Simulation summary

With r2SCAN + spin-orbit coupling, we obtain for Cs₃GaGe₂O₇ [C2/c] a valence-band spin splitting of 0.00 meV, a VB spin-splitting coefficient α of 0.00 eV Å, a spin splitting of the conduction band of 0.00 meV and a coefficient α of the linear-in-k spin splitting in the conduction band of 0.00 eV Å.
Calculations on Cr₂FeC [Pnma] with r2SCAN meta-GGA yield a mean Bader atomic volume of chromium of 9.9 Å^3, a mean Bader atomic volume of iron of 11.1 Å^3 and a mean Bader atomic volume of carbon of 9.5 Å^3.
Calculations on AgK2Rb2F5 [C2/m] with r2SCAN meta-GGA yield an average Ag-site bond length (6 nearest neighbors) of 2.550 Å.
With r2SCAN meta-GGA, we obtain for VFeP [Pnma] a root mean square displacement (RMSD) of V along the crystallographic a axis at 298 K of 0.058 Å, a root-mean-square displacement of vanadium atoms along b at 298 K of 0.077 Å, a V c-axis RMS displacement at 298 K of 0.057 Å, a root mean square displacement (RMSD) of Fe along the crystallographic a axis at 298 K of 0.052 Å, a root-mean-square displacement of iron atoms along b at 298 K of 0.053 Å and a Fe c-axis RMS displacement at 298 K of 0.054 Å.
With DFT-LDA, we obtain for MgCd₃Te₃Se [Pm] a cell volume per atom of 31.6 Å³/atom.
With r2SCAN meta-GGA, we obtain for In₅Ga₃N₈ [C2/m] a cell volume per atom of 11.4 Å³/atom.
With HSE06 hybrid DFT, we obtain for KLiMgO₂ [C2/m] a calculated smallest direct gap of 5.20 eV and a calculated Eg (with SOC) of 5.13 eV.
Calculations on HfTi₄Mn₅ [P4/mmm] with r2SCAN meta-GGA yield a net spin moment of 0.72 μB/atom.
Calculations on Al₂VF₉ [P-3m1] with r2SCAN+U yield a distance to the convex hull of 22 meV/atom and a ρ of 3.04 g/cc.
Calculations on Ag5AlF8 [I-4] with r2SCAN meta-GGA yield a valence-band hole effective mass within the ab plane of 12 mₑ and an effective mass of holes in the c direction of 18 mₑ.
With r2SCAN with HSE06 band edges, we obtain for the point defect N_O in Zn₂OS [I-42d] (at the allowed chemical potentials that minimize its formation energy) a midgap formation energy of 1.90 eV.
Calculations on Ir(SH)Se [P3m1] with r2SCAN+rVV10 yield a per-atom electron population of the occupied S(3p) states of 4.3 and a DOS-weighted average of E − E_VBM over occupied S 3p states of -5.35 eV.
Calculations on LiHfNO [P-6m2] with WC yield an electron effective mass m* of 0.58 mₑ.
With r2SCAN with HSE06 band edges, we obtain for the point defect C_N in SrMg₃TiN₄ [I4₁/a] (16f site at (0.08, 0.08, 0.69)) an unpaired electron count at charge +1 of 2, an unpaired electron count at charge 0 of 1 and an unpaired electron count at charge -1 of 0.00.
Calculations on CoFeO(PO₄) [Pnma] with r2SCAN+U yield an asymptotic Curie temperature of -367 K.
With r2SCAN meta-GGA, we obtain for Ca₄AuInPb₂ [R-3m] a closest Ca–Au contact distance of 3.14 Å, a closest Ca–Pb contact distance of 3.23 Å and a closest Ca–In contact distance of 3.37 Å.
With r2SCAN+rVV10, we obtain for RbSbSeS [P-1] an electric field gradient Vzz at Rb of 3.35 ×10²¹ V/m², a Rb quadrupolar asymmetry parameter ηQ of 0.12, a magnitude of the Rb quadrupole coupling constant of 10.8 MHz, a highest ν_NQR(Rb) of 5.42 MHz, an electric field gradient Vzz at Sb of -23.9 ×10²¹ V/m² and a Sb quadrupolar asymmetry parameter ηQ of 0.73.
With DD-r2SCANH, we obtain for BeB₁₂N₂ [R-3m] a bandgap difference (lowest direct − fundamental, DD-r2SCANH) of 0.01 eV.
Calculations on ScGeS [P4/nmm] with HSEsol yield a calculated electronic band gap of 0.00 eV.
Calculations on Eu₂NiPdZn₂Al₄ [Amm2] with r2SCAN+SOC (remark: doubtful: it includes the strain energy of another functional's geometry) yield a ΔH_mix relative to EuNiZnAl₂ (I4mm) and EuPdZnAl₂ (I4mm) of -0.173 meV/atom.
Calculations on YMg₄Zn₂ [P4₂/mnm] with r2SCAN meta-GGA yield a cell volume per atom of 21.2 Å³/atom.
Calculations on Ba₃SrTaNbS₉ [P3m1] with DFT (PBEsol) yield a frequency of the lowest Γ-point optical mode (negative values denote imaginary frequencies) of -99.71 cm⁻¹.
With DFT (PBEsol), we obtain for NaCl-type lutetium monoselenide a DOS near EF (about ±0.4 eV) of 0.454 states/eV per atom and a frequency of the highest optical mode at Γ in the computed cell of 191.6 cm⁻¹.
With r2SCAN+SOC, we obtain for Tl₂SnZn₂Te₄ [C2/m] a mh* (harmonic average over directions) of 0.361 mₑ.
Calculations on the point defect Laᵢ in La₃Au₃Bi₄ [I-43d] (at the allowed chemical potentials that minimize its formation energy) with r2SCAN+rVV10 with HSE06 band edges yield a formation energy in the +3 charge state with the Fermi level at the valence band maximum of 3.27 eV and a formation energy in the +2 charge state with the Fermi level at the valence band maximum of 3.93 eV.
Calculations on Mn₂Pd₉Zn [P4/mmm] with r2SCAN meta-GGA yield a per-atom electron population of the occupied Mn(3d) states of 5.4, a mean energy of the filled manganese 3d states measured from the Fermi level of -2.91 eV, a per-atom electron population of the occupied Pd(4d) states of 9.4, a mean energy of the filled palladium 4d states measured from the Fermi level of -2.67 eV, a per-atom electron population of the occupied Zn(3d) states of 10 and a mean energy of the filled zinc 3d states measured from the Fermi level of -6.98 eV.
With r2SCAN+rVV10, we obtain for SbPO2F6 [P-1] an electron effective mass m* of 0.99 mₑ.
Calculations on the RuAl(110)/ZrO₂(−111) (baddeleyite structure) interface with r2SCAN+rVV10 (remark: this method failed a lab check: a work of adhesion's change between two substrates) yield a work of separation (WoS) of 1.53 J/m^2, a work of adhesion (capped at twice the metal surface energy) of 1.53 J/m^2 and a Young–Dupré contact angle of 116 °.
With r2SCAN+U, we obtain for BaNi(SO₄)₂ [C2/m] a vibrational contribution to the free energy at 50 K of 89 meV/atom, a vibrational contribution to the free energy at 100 K of 87 meV/atom, a vibrational contribution to the free energy at 200 K of 77 meV/atom, a vibrational contribution to the free energy at 298 K of 60 meV/atom, a vibrational contribution to the free energy at 600 K of -22 meV/atom and a vibrational contribution to the free energy at 1000 K of -183 meV/atom.
Calculations on BaCeAg₂Br₈ [P-1] with HSE06 hybrid DFT yield a calculated electronic band gap of 1.41 eV.
With r2SCAN+rVV10, we obtain for CuGePS [R3m] (+3.38% shear strain between [1-100] and [11-20]) a DOS near EF (about ±0.2 eV) of 0.056 states/eV per atom.
With r2SCAN+U, we obtain for CoP₃O₉ [P-1] a m*_DOS (electrons) of 22 mₑ, a conduction-band effective DOS at room temperature of 2.6e+21 per cm³, an energy separation to the next conduction band of the same spin of 0.00 eV, a hole effective mass mh* of 10 mₑ, a hole DOS effective mass of 7.5 mₑ and an effective valence band density of states (300 K) of 5.2e+20 per cm³.